Simulation summary

- Ca3Cu2Sn4 (space group #12): DFT (r2SCAN) imaginary dielectric function ε2 (interband only) at 3 eV 17, imaginary dielectric function ε2 (interband only) at 5 eV 6.4
- TiNb2Al2 (space group #127): DFT (r2SCAN) imaginary dielectric function ε2 (interband only) at 0.5 eV 29, imaginary dielectric function ε2 (interband only) at 0.75 eV 31, imaginary dielectric function ε2 (interband only) at 1 eV 24, imaginary dielectric function ε2 (interband only) at 1.25 eV 23, imaginary dielectric function ε2 (interband only) at 1.5 eV 20, imaginary dielectric function ε2 (interband only) at 2 eV 17
- LaNiP (space group #194): DFT (r2SCAN) imaginary dielectric function ε2 (interband only) at 0.5 eV 13, imaginary dielectric function ε2 (interband only) at 0.75 eV 14, imaginary dielectric function ε2 (interband only) at 1 eV 21, imaginary dielectric function ε2 (interband only) at 1.25 eV 23, imaginary dielectric function ε2 (interband only) at 1.5 eV 17, imaginary dielectric function ε2 (interband only) at 2 eV 14
- Hf2Ni3Zn2 (space group R-3m): DFT (r2SCAN) imaginary dielectric function ε2 (interband only) at 0.5 eV 47, imaginary dielectric function ε2 (interband only) at 0.75 eV 43, imaginary dielectric function ε2 (interband only) at 1 eV 37, imaginary dielectric function ε2 (interband only) at 1.25 eV 29, imaginary dielectric function ε2 (interband only) at 1.5 eV 29, imaginary dielectric function ε2 (interband only) at 2 eV 21
- Ba3In2Al3 (space group #194): DFT (r2SCAN) imaginary dielectric function ε2 (interband only) at 0.5 eV 38, imaginary dielectric function ε2 (interband only) at 0.75 eV 38, imaginary dielectric function ε2 (interband only) at 1 eV 27, imaginary dielectric function ε2 (interband only) at 1.25 eV 25, imaginary dielectric function ε2 (interband only) at 1.5 eV 21, imaginary dielectric function ε2 (interband only) at 2 eV 19
- Sc4SeS2 (space group R-3m): DFT (r2SCAN) imaginary dielectric function ε2 (interband only) at 3 eV 5.3, imaginary dielectric function ε2 (interband only) at 5 eV 7.4
- ScRh2Ge (space group #139): DFT (r2SCAN) imaginary dielectric function ε2 (interband only) at 3 eV 16, imaginary dielectric function ε2 (interband only) at 5 eV 13
- Ti3Ta2Nb7 (space group #71): DFT (r2SCAN) imaginary dielectric function ε2 (interband only) at 0.5 eV 152, imaginary dielectric function ε2 (interband only) at 0.75 eV 74, imaginary dielectric function ε2 (interband only) at 1 eV 33, imaginary dielectric function ε2 (interband only) at 1.25 eV 23, imaginary dielectric function ε2 (interband only) at 1.5 eV 16, imaginary dielectric function ε2 (interband only) at 2 eV 12
- CaIn2As (space group #38): r2SCAN+rVV10 imaginary dielectric function ε2 (interband only) at 0.5 eV 40, imaginary dielectric function ε2 (interband only) at 0.75 eV 29, imaginary dielectric function ε2 (interband only) at 1 eV 28, imaginary dielectric function ε2 (interband only) at 1.25 eV 24, imaginary dielectric function ε2 (interband only) at 1.5 eV 16, imaginary dielectric function ε2 (interband only) at 2 eV 16
- Ta5Mo4Pd (space group #123): DFT (r2SCAN) imaginary dielectric function ε2 (interband only) at 0.5 eV 101, imaginary dielectric function ε2 (interband only) at 0.75 eV 71, imaginary dielectric function ε2 (interband only) at 1 eV 50, imaginary dielectric function ε2 (interband only) at 1.25 eV 39, imaginary dielectric function ε2 (interband only) at 1.5 eV 33, imaginary dielectric function ε2 (interband only) at 2 eV 25
- MnNpO4 (space group Cmmm): r2SCAN+U imaginary dielectric function ε2 (interband only) at 3 eV 2.8, imaginary dielectric function ε2 (interband only) at 5 eV 4.7
- SrMgZn2Ga2 (space group #164): DFT (r2SCAN) imaginary dielectric function ε2 (interband only) at 0.5 eV 54, imaginary dielectric function ε2 (interband only) at 0.75 eV 22, imaginary dielectric function ε2 (interband only) at 1 eV 18, imaginary dielectric function ε2 (interband only) at 1.25 eV 15, imaginary dielectric function ε2 (interband only) at 1.5 eV 18, imaginary dielectric function ε2 (interband only) at 2 eV 27
- SrCuAl2Si (space group #107): DFT (r2SCAN) imaginary dielectric function ε2 (interband only) at 3 eV 20, imaginary dielectric function ε2 (interband only) at 5 eV 7.0
- Hf3AlB4 (space group Pmmm): DFT (r2SCAN) imaginary dielectric function ε2 (interband only) at 0.5 eV 36, imaginary dielectric function ε2 (interband only) at 0.75 eV 30, imaginary dielectric function ε2 (interband only) at 1 eV 31, imaginary dielectric function ε2 (interband only) at 1.25 eV 28, imaginary dielectric function ε2 (interband only) at 1.5 eV 22, imaginary dielectric function ε2 (interband only) at 2 eV 18
- MgPt2Zn6 (space group C2/m): DFT (r2SCAN) imaginary dielectric function ε2 (interband only) at 3 eV 12, imaginary dielectric function ε2 (interband only) at 5 eV 6.8
- La6GaSi2 (space group #71): DFT (r2SCAN) imaginary dielectric function ε2 (interband only) at 0.5 eV 64, imaginary dielectric function ε2 (interband only) at 0.75 eV 46, imaginary dielectric function ε2 (interband only) at 1 eV 38, imaginary dielectric function ε2 (interband only) at 1.25 eV 36, imaginary dielectric function ε2 (interband only) at 1.5 eV 28, imaginary dielectric function ε2 (interband only) at 2 eV 22
- Sc3Zn2Al (space group #123): DFT (r2SCAN) imaginary dielectric function ε2 (interband only) at 0.5 eV 13, imaginary dielectric function ε2 (interband only) at 0.75 eV 6.4, imaginary dielectric function ε2 (interband only) at 1 eV 12, imaginary dielectric function ε2 (interband only) at 1.25 eV 22, imaginary dielectric function ε2 (interband only) at 1.5 eV 26, imaginary dielectric function ε2 (interband only) at 2 eV 22
- YMg8Cu4 (space group #139): DFT (r2SCAN) imaginary dielectric function ε2 (interband only) at 3 eV 9.8, imaginary dielectric function ε2 (interband only) at 5 eV 3.1
- LaY3Bi4 (space group #65): r2SCAN+rVV10 imaginary dielectric function ε2 (interband only) at 3 eV 13, imaginary dielectric function ε2 (interband only) at 5 eV 8.6
- Ni7Ge4 (space group Imm2): DFT (r2SCAN) imaginary dielectric function ε2 (interband only) at 0.5 eV 60, imaginary dielectric function ε2 (interband only) at 0.75 eV 36, imaginary dielectric function ε2 (interband only) at 1 eV 27, imaginary dielectric function ε2 (interband only) at 1.25 eV 30, imaginary dielectric function ε2 (interband only) at 1.5 eV 23, imaginary dielectric function ε2 (interband only) at 2 eV 14
- SrCa2ZnN (space group #123): r2SCAN+rVV10 imaginary dielectric function ε2 (interband only) at 3 eV 9.0, imaginary dielectric function ε2 (interband only) at 5 eV 3.2
- MoAl (space group #129): DFT (r2SCAN) imaginary dielectric function ε2 (interband only) at 0.5 eV 4.1, imaginary dielectric function ε2 (interband only) at 0.75 eV 5.5, imaginary dielectric function ε2 (interband only) at 1 eV 8.1, imaginary dielectric function ε2 (interband only) at 1.25 eV 14, imaginary dielectric function ε2 (interband only) at 1.5 eV 17, imaginary dielectric function ε2 (interband only) at 2 eV 13
- Sc2HfNi4Ge2Si2 (space group Immm): DFT (r2SCAN) imaginary dielectric function ε2 (interband only) at 3 eV 14, imaginary dielectric function ε2 (interband only) at 5 eV 10
- MnNi9Si2 (space group P4/mmm): DFT (r2SCAN) imaginary dielectric function ε2 (interband only) at 3 eV 12, imaginary dielectric function ε2 (interband only) at 5 eV 7.4